crystal; space group; method; surface ionization energy [eV]
(100)-oriented orthorhombic Ag2GeSe2S surface; Cmc2_1, no. 36; r²SCAN+rVV10; 5.66